We ran r2SCAN+rVV10 shifted to the HSE06 gap on C5H7N5O2S (P21/c) and found that its long-wavelength refractive index is 1.70, its high-frequency dielectric constant is 2.90, its optical constant n at 589 nm is 1.73, its birefringence in the long-wavelength limit is 0.192, its birefringence value (Δn) at λ = 589 nm is 0.212 and its Abbe number is 32.
When Fr1 S3 Sn1 (P-1) is calculated with r2SCAN+rVV10 shifted to the HSE06 gap, the long-wavelength refractive index is 2.21, the high-frequency dielectric constant is 4.87, the optical constant n at 589 nm is 2.33, the birefringence in the long-wavelength limit is 0.244, the birefringence value (Δn) at λ = 589 nm is 0.308 and the Abbe number is 12.
When C11H10N2O3 (P21/m) is calculated with r2SCAN+rVV10 shifted to the HSE06 gap, the long-wavelength refractive index is 1.88, the high-frequency dielectric constant is 3.53, the optical constant n at 589 nm is 2.00, the birefringence in the long-wavelength limit is 0.771, the birefringence value (Δn) at λ = 589 nm is 1.002 and the lowest photon energy with direct absorption coefficient α_dir ≥ 1 μm⁻¹ is 3.35 eV.
When H6 Li1 N3 Sn1 (P21/c) is calculated with r2SCAN+rVV10 shifted to the HSE06 gap, the long-wavelength refractive index is 1.84, the high-frequency dielectric constant is 3.38, the optical constant n at 589 nm is 1.91, the birefringence in the long-wavelength limit is 0.030, the birefringence value (Δn) at λ = 589 nm is 0.044 and the Abbe number is 15.
When Ga3 Rb1 S5 (P21/c) is calculated with r2SCAN+rVV10 shifted to the HSE06 gap, the long-wavelength refractive index is 2.15, the high-frequency dielectric constant is 4.64, the optical constant n at 589 nm is 2.23, the birefringence in the long-wavelength limit is 0.030, the birefringence value (Δn) at λ = 589 nm is 0.035 and the Abbe number is 20.
When I4 K1 Sb1 (C2/m) is calculated with r2SCAN+rVV10 shifted to the HSE06 gap, the long-wavelength refractive index is 2.44, the high-frequency dielectric constant is 5.98, the optical constant n at 589 nm is 2.80, the birefringence in the long-wavelength limit is 0.118, the birefringence value (Δn) at λ = 589 nm is 0.154 and the lowest photon energy with direct absorption coefficient α_dir ≥ 1 μm⁻¹ is 2.31 eV.
When KMg2Cl5 (Cmcm) is calculated with r2SCAN shifted to the HSE06 gap, the long-wavelength refractive index is 1.68, the high-frequency dielectric constant is 2.81, the optical constant n at 589 nm is 1.70, the birefringence in the long-wavelength limit is 0.005, the birefringence value (Δn) at λ = 589 nm is 0.005 and the Abbe number is 50.
We ran r2SCAN shifted to the HSE06 gap on Ag1 O4 S1 Tl1 (P63) and found that its long-wavelength refractive index is 1.77, its high-frequency dielectric constant is 3.15, its optical constant n at 589 nm is 1.80, its birefringence in the long-wavelength limit is 0.003, its birefringence value (Δn) at λ = 589 nm is 0.004 and its Abbe number is 40.
We ran r2SCAN+rVV10 shifted to the HSE06 gap on KSnCl3 (R3c) and found that its long-wavelength refractive index is 1.88, its high-frequency dielectric constant is 3.52, its optical constant n at 589 nm is 1.95, its birefringence in the long-wavelength limit is 0.047, its birefringence value (Δn) at λ = 589 nm is 0.056 and its Abbe number is 17.
We ran r2SCAN+rVV10 shifted to the HSE06 gap on C2H5ClN4 (P21/c) and found that its long-wavelength refractive index is 1.66, its high-frequency dielectric constant is 2.76, its optical constant n at 589 nm is 1.68, its birefringence in the long-wavelength limit is 0.165, its birefringence value (Δn) at λ = 589 nm is 0.174 and its Abbe number is 44.
When H3 I1 Li1 N1 (Cmc21) is calculated with r2SCAN+rVV10 shifted to the HSE06 gap, the long-wavelength refractive index is 1.71, the high-frequency dielectric constant is 2.92, the optical constant n at 589 nm is 1.74, the birefringence in the long-wavelength limit is 0.035, the birefringence value (Δn) at λ = 589 nm is 0.038 and the Abbe number is 31.
We ran r2SCAN shifted to the HSE06 gap on Lu2MnS4 thiospinel and found that its long-wavelength refractive index is 2.36, its high-frequency dielectric constant is 5.58, its optical constant n at 589 nm is 2.49, its lowest photon energy with direct absorption coefficient α_dir ≥ 1 μm⁻¹ is 3.43 eV, its computed energy difference ΔE (absorption onset minus band gap) is 0.78 eV and its lowest photon energy with direct absorption coefficient α_dir ≥ 10 μm⁻¹ is 3.90 eV.
We ran r2SCAN shifted to the HSE06 gap on Cs2 F6 Li1 Y1 (Fm-3m) and found that its long-wavelength refractive index is 1.53, its high-frequency dielectric constant is 2.34, its optical constant n at 589 nm is 1.54, its Abbe number is 87, its lowest photon energy with direct absorption coefficient α_dir ≥ 1 μm⁻¹ is 9.66 eV and its computed energy difference ΔE (absorption onset minus band gap) is 0.01 eV.
When I4 O20 Rb2 U3 (P-1) is calculated with r2SCAN shifted to the HSE06 gap, the long-wavelength refractive index is 1.89, the high-frequency dielectric constant is 3.58, the optical constant n at 589 nm is 1.94, the birefringence in the long-wavelength limit is 0.147, the birefringence value (Δn) at λ = 589 nm is 0.159 and the Abbe number is 28.
When Cl6 K2 Pb1 Sn1 (R3) is calculated with r2SCAN shifted to the HSE06 gap+SOC, the long-wavelength refractive index is 1.91, the high-frequency dielectric constant is 3.63, the optical constant n at 589 nm is 2.00, the birefringence in the long-wavelength limit is 0.041, the birefringence value (Δn) at λ = 589 nm is 0.051 and the Abbe number is 11.
We ran r2SCAN+rVV10 shifted to the HSE06 gap on As3 Cd3 Cs1 Mg1 (Pmm2) and found that its long-wavelength refractive index is 3.15, its high-frequency dielectric constant is 9.90, its optical constant n at 589 nm is 3.73, its birefringence in the long-wavelength limit is 0.023, its birefringence value (Δn) at λ = 589 nm is 0.173 and its lowest photon energy with direct absorption coefficient α_dir ≥ 1 μm⁻¹ is 1.24 eV.
When Ba2 Gd1 O6 Sb1 (R-3) is calculated with r2SCAN shifted to the HSE06 gap, the long-wavelength refractive index is 1.95, the high-frequency dielectric constant is 3.80, the optical constant n at 589 nm is 1.98, the birefringence in the long-wavelength limit is 0.004, the birefringence value (Δn) at λ = 589 nm is 0.005 and the Abbe number is 44.
We ran r2SCAN+rVV10 shifted to the HSE06 gap on Na4Er3YSe8 (R-3m) and found that its long-wavelength refractive index is 2.36, its high-frequency dielectric constant is 5.57, its optical constant n at 589 nm is 2.51, its birefringence in the long-wavelength limit is 0.127, its birefringence value (Δn) at λ = 589 nm is 0.173 and its lowest photon energy with direct absorption coefficient α_dir ≥ 1 μm⁻¹ is 3.65 eV.
When Ag3 C6 K1 Mn1 N6 (P312) is calculated with r2SCAN shifted to the HSE06 gap, the long-wavelength refractive index is 1.77, the high-frequency dielectric constant is 3.12, the optical constant n at 589 nm is 1.82, the birefringence in the long-wavelength limit is 0.128, the birefringence value (Δn) at λ = 589 nm is 0.116 and the Abbe number is 19.
When Al1 Cu2 In1 S3 Se1 (P1) is calculated with r2SCAN shifted to the HSE06 gap, the long-wavelength refractive index is 2.55, the high-frequency dielectric constant is 6.52, the optical constant n at 589 nm is 2.86, the birefringence in the long-wavelength limit is 0.035, the birefringence value (Δn) at λ = 589 nm is 0.051 and the lowest photon energy with direct absorption coefficient α_dir ≥ 1 μm⁻¹ is 1.96 eV.
When C8H20N2O4 (P-1) is calculated with r2SCAN+rVV10 shifted to the HSE06 gap, the long-wavelength refractive index is 1.56, the high-frequency dielectric constant is 2.42, the optical constant n at 589 nm is 1.57, the birefringence in the long-wavelength limit is 0.126, the birefringence value (Δn) at λ = 589 nm is 0.137 and the Abbe number is 58.
When Al9 Fe2 O24 Si4 (C2/m) is calculated with r2SCAN+U shifted to the HSE06 gap, the long-wavelength refractive index is 2.08, the high-frequency dielectric constant is 4.31, the optical constant n at 589 nm is 1.75, the birefringence in the long-wavelength limit is 0.862, the birefringence value (Δn) at λ = 589 nm is 0.166 and the lowest photon energy with direct absorption coefficient α_dir ≥ 1 μm⁻¹ is 0.67 eV.
When Fe1 O6 Pu1 Sr1 (P-31c) is calculated with r2SCAN+U shifted to the HSE06 gap, the long-wavelength refractive index is 2.20, the high-frequency dielectric constant is 4.86, the optical constant n at 589 nm is 2.38, the birefringence in the long-wavelength limit is 0.241, the birefringence value (Δn) at λ = 589 nm is 0.337 and the Abbe number is 6.0.
When Mo1 O5 P1 (Cc) is calculated with r2SCAN+U shifted to the HSE06 gap, the long-wavelength refractive index is 1.99, the high-frequency dielectric constant is 3.95, the optical constant n at 589 nm is 2.06, the birefringence in the long-wavelength limit is 0.189, the birefringence value (Δn) at λ = 589 nm is 0.206 and the lowest photon energy with direct absorption coefficient α_dir ≥ 1 μm⁻¹ is 3.31 eV.
We ran r2SCAN+rVV10 shifted to the HSE06 gap on BeSO4·4H2O (I-4c2) and found that its long-wavelength refractive index is 1.47, its high-frequency dielectric constant is 2.15, its optical constant n at 589 nm is 1.47, its birefringence in the long-wavelength limit is 0.041, its birefringence value (Δn) at λ = 589 nm is 0.042 and its Abbe number is 91. Experimentally, it has a refractive index of 1.472 (tetragonal, single value listed).
When Rb3Tl3CdF8 (R-3m) is calculated with r2SCAN shifted to the HSE06 gap, the long-wavelength refractive index is 1.65, the high-frequency dielectric constant is 2.71, the optical constant n at 589 nm is 1.68, the birefringence in the long-wavelength limit is 0.003, the birefringence value (Δn) at λ = 589 nm is 0.007 and the Abbe number is 30.
We ran r2SCAN shifted to the HSE06 gap on GaF3 (Fd-3m) and found that its long-wavelength refractive index is 1.35, its high-frequency dielectric constant is 1.81, its optical constant n at 589 nm is 1.35, its Abbe number is 98, its lowest photon energy with direct absorption coefficient α_dir ≥ 1 μm⁻¹ is 8.38 eV and its computed energy difference ΔE (absorption onset minus band gap) is 0.45 eV. Experimentally, GaF3 (R-3c) has a refractive index of 1.457 (at 589 nm, only one index listed).
We ran r2SCAN+rVV10 shifted to the HSE06 gap on K3 P1 S3 (P213) and found that its long-wavelength refractive index is 1.93, its high-frequency dielectric constant is 3.74, its optical constant n at 589 nm is 2.01, its Abbe number is 17, its lowest photon energy with direct absorption coefficient α_dir ≥ 1 μm⁻¹ is 3.68 eV and its computed energy difference ΔE (absorption onset minus band gap) is 0.11 eV.
When As6 Ba3 Th2 Zr1 (C2/m) is calculated with r2SCAN+rVV10 shifted to the HSE06 gap, the long-wavelength refractive index is 3.78, the high-frequency dielectric constant is 14.3, the optical constant n at 589 nm is 3.33, the birefringence in the long-wavelength limit is 0.242, the birefringence value (Δn) at λ = 589 nm is 0.639 and the lowest photon energy with direct absorption coefficient α_dir ≥ 1 μm⁻¹ is 0.78 eV.
When O24 P6 V1 W3 (P1) is calculated with r2SCAN+U shifted to the HSE06 gap, the long-wavelength refractive index is 1.88, the high-frequency dielectric constant is 3.55, the optical constant n at 589 nm is 1.97, the birefringence in the long-wavelength limit is 0.047, the birefringence value (Δn) at λ = 589 nm is 0.174 and the lowest photon energy with direct absorption coefficient α_dir ≥ 1 μm⁻¹ is 1.63 eV.
We ran r2SCAN shifted to the HSE06 gap on Ho1 N6 Tm5 (C2/m) and found that its long-wavelength refractive index is 2.93, its high-frequency dielectric constant is 8.56, its optical constant n at 589 nm is 3.05, its birefringence in the long-wavelength limit is 0.000, its birefringence value (Δn) at λ = 589 nm is 0.007 and its lowest photon energy with direct absorption coefficient α_dir ≥ 1 μm⁻¹ is 1.53 eV.
We ran r2SCAN shifted to the HSE06 gap on Rb2IF7 (C2/c) and found that its long-wavelength refractive index is 1.63, its high-frequency dielectric constant is 2.67, its optical constant n at 589 nm is 1.66, its birefringence in the long-wavelength limit is 0.045, its birefringence value (Δn) at λ = 589 nm is 0.041 and its Abbe number is 30.